Calculated properties

formula	symmetry	functional	result
ScP (scandium monophosphide)	P-6m2, No. 187	GGA-PBEsol	volume of the unit cell 37.89 Å³; number of formula units Z 1
AlW$_{3}$	Fm-3m, No. 225	LDA	unit cell volume (Z = 4) 240.2 Å³; volume per atom 15.01 Å³
WC-type niobium(III) nitride	-	GGA-PBEsol	cell volume V 21.31 Å³; number of atoms in the cell 2
KTaO$_{2}$(OH)$_{2}$	P31m, No. 157	r²SCAN	conventional cell volume (Z = 3) 281.0 Å³
Al$_{2}$O$_{3}$ (aluminum(III) oxide)	R3m, No. 160	GGA-PBEsol	unit cell volume (hexagonal axes, 15 atoms) 137.0 Å³
Li$_{3}$Zn$_{2}$VN$_{4}$	C2, No. 5	GGA-PBEsol	conventional cell volume 398.0 Å³; number of formula units Z 4
RuRh$_{2}$Al$_{3}$	P4/mmm, No. 123	GGA-PBEsol	unit cell volume 78.77 Å³; number of atoms in the cell 6
C$_{22}$H$_{13}$ClN$_{2}$	P-1, No. 2	r2SCAN+rVV10	cell volume V (76 atoms) 779.0 Å³
Al3Ga	Pm-3m	LDA	cell volume V 63.77 Å³; number of formula units Z 1; volume per atom 15.94 Å³
K$_{2}$CaUS$_{4}$	P2/m, No. 10	r2SCAN+rVV10	conventional cell volume 210.1 Å³; number of formula units Z 1
MoIrCo$_{2}$	Ama2, No. 40	SevenNet-0 (machine-learned potential)	cell volume (Z = 4) 203.2 Å³
Cs2HfI6	Fm-3m	r²SCAN	unit cell volume 1643 Å³; number of atoms in the cell 36
SrTaB4	P6/mmm	MACE-MPA-0 (machine-learned potential)	conventional cell volume (6 atoms) 64.22 Å³
CuGaSn	R-3m, No. 166	r2SCAN+rVV10	unit cell volume (hexagonal axes, Z = 6) 336.5 Å³
V5Ge3	P63/mcm	r2SCAN+rVV10	unit cell volume (16 atoms) 226.6 Å³
Co$_{6}$TiSi$_{4}$	P-6m2, No. 187	PET-OMat-S (machine-learned potential)	unit-cell volume 128.4 Å³; number of atoms in the cell 11
Zr2ZnGa3Al2	I4mm	GGA-PBEsol	volume of the unit cell 267.5 Å³; number of atoms in the cell 16; volume per atom 16.72 Å³
SrCaAuP	F-43m	HSE06	unit cell volume (16 atoms) 398.0 Å³
hafnium nickel stannide half-Heusler	-	r2SCAN+rVV10	unit cell volume (Z = 4) 222.1 Å³
BaZn	Pm-3m	r²SCAN	cell volume (2 atoms) 67.93 Å³; volume per atom 33.96 Å³
ZrP$_{2}$ (zirconium diphosphide)	Pnma, No. 62	GGA-PBE	cell volume 201.7 Å³; number of formula units Z 4
Sr2DyMoO6	P21/c	HSE06	volume of the conventional unit cell (20 atoms) 276.6 Å³
Pd$_{2}$CuGa	P4/mmm, No. 123	HSE06	conventional cell volume (4 atoms) 55.59 Å³
Ni8Zn2Ga3Ge3	R3	GGA-PBE	cell volume V (hexagonal axes) 610.1 Å³; number of formula units Z 3
Cd$_{3}$ZnSTe$_{2}$Se	Pm, No. 6	Stillinger-Weber (force field)	cell volume 226.9 Å³; number of atoms in the cell 8; volume per atom 28.37 Å³
CsCl-type PdLi	-	LDA	unit-cell volume 24.47 Å³; number of atoms in the cell 2
NiPtS$_{2}$	I4$_{1}$22, No. 98	GGA-PBEsol	unit cell volume 269.1 Å³; number of atoms in the cell 16
BaSr4U3O14	Cmce	HSE06	cell volume 1420 Å³; number of formula units Z 4; volume per atom 16.14 Å³
purple bronze TlMo$_{6}$O$_{17}$	-	r²SCAN	unit cell volume 373.4 Å³; number of formula units Z 1
InScNAs	P3m1, No. 156	PET-OMat-S (machine-learned potential)	cell volume 83.35 Å³; number of formula units Z 1
Ag$_{3}$CdNiSe$_{4}$	P-43m, No. 215	SevenNet-0 (machine-learned potential)	volume of the unit cell 230.4 Å³; number of formula units Z 1
HfTi$_{2}$Zn	P4/mmm, No. 123	r²SCAN	volume of the unit cell 69.13 Å³; number of formula units Z 1